DFT results

When rhombohedral Al4Si2C5 (R-3m, no. 166) is calculated with DFT (r2SCAN), the ΔH_f is -0.18 eV/atom.